First-principles data

Formula, Space group, System, Functional, Remark, Result
BeZnSeTe, R3m, "Sb substituting for Se, 1 in 7", HSE06, doubtful, calculated energy gap between occupied and unoccupied states 0.000 eV
SnSrS₂, Pmc2₁, "P substituting for S (next to 4 Sn and 2 Sr), substitution level 1/16", PBEsol, -, calculated energy gap between occupied and unoccupied states 0.000 eV
K₄Na₂AsBi, P6̄m2, -, PBEsol, -, calculated energy gap between occupied and unoccupied states 0.018 eV
MgC2, P42/mnm, "Ge substituting for Mg, 1 in 16", PBEsol, -, calculated energy gap between occupied and unoccupied states 0.884 eV
NiScLaS₃, P2₁/m, "P substituting for S (4-fold site), substitution level 1/12", PBE0, -, calculated energy gap between occupied and unoccupied states 0.000 eV
ZnCd₆Se₃Te₄, Cm, "Sb substituting for Te (site 3 of 4), 25% Sb doping", LDA, -, calculated energy gap between occupied and unoccupied states 0.000 eV
In4P2AsSb, P3m1, "neutral Sb-on-In antisite (next to 1 As and 3 Sb), 32-atom cell", WC, -, calculated energy gap between occupied and unoccupied states 0.000 eV
UNi5, F-43m, -, HSE06, -, calculated energy gap between occupied and unoccupied states 0.000 eV
Cu₂AgPS₄, Pmn2₁, -, HSE06, -, calculated energy gap between occupied and unoccupied states 2.492 eV
tungsten trioxide (WO₃), P4̄2₁m, "Zn substituting for W, substitution level 1/8", DD-RSH-CAM, -, calculated energy gap between occupied and unoccupied states 1.629 eV; total spin magnetic moment of the cell 2 Bohr magnetons; largest single-site spin moment (m_max) 1.271 Bohr magnetons
Pb3Sn3Se2Te4, P-1, "neutral Sn interstitial, 36-atom cell", MS-PBEl, -, calculated energy gap between occupied and unoccupied states 0.019 eV
chalcopyrite magnesium germanium arsenide, -, "Pt substituting for Ge, substitution level 1/8", SCAN+rVV10, -, calculated energy gap between occupied and unoccupied states 0.000 eV
In₃As₂Sb, P6₃mc, -, r2SCAN, -, calculated energy gap between occupied and unoccupied states 0.000 eV
Sn₃Ge₈Si, Pmm2, "neutral Sn vacancy defect (next to 2 Si and 2 Sn), 24-atom supercell", HSE06, -, calculated energy gap between occupied and unoccupied states 0.000 eV
stannite-type CZTSe, -, "Rh substituting for Cu, 10% Rh doping", HSE06, -, calculated energy gap between occupied and unoccupied states 0.180 eV; total spin magnetic moment of the cell 2 Bohr magnetons; largest single-site spin moment (m_max) 1.353 Bohr magnetons
SnSi₁₁, P31m, "neutral Cu in an interstitial position, 36-atom supercell", LDA, -, calculated energy gap between occupied and unoccupied states 0.000 eV
InKS, Cmcm, -, HSE06, -, calculated energy gap between occupied and unoccupied states 0.190 eV
Sc₂GeO₅, C2/c, "neutral Sc vacancy defect (site 3 of 3), 48-atom supercell", HISS, -, calculated energy gap between occupied and unoccupied states 3.353 eV; total spin magnetic moment of the cell 3 Bohr magnetons; largest single-site spin moment (m_max) 0.865 Bohr magnetons
La4Zn3Bi8, Fmm2, "neutral La interstitial, 30-atom cell", HSE06, -, calculated energy gap between occupied and unoccupied states 0.000 eV
cadmium tin arsenide (CdSnAs₂), P4̄m2, "Se substituting for As, substitution level 1/16", r2SCAN, -, calculated energy gap between occupied and unoccupied states 0.000 eV